Computed values

Task: estimate the r²SCAN result for Mn1 Ni3 in P6₃/mmc.
Answer: mean Bader charge on manganese atoms 0.69 e and mean Bader charge on nickel atoms -0.23 e

Q: What does r2SCAN+U give for Al1 B2 Mn2 O8 Y1 in Pc?
A: The calculated energy gap is 3.2 eV.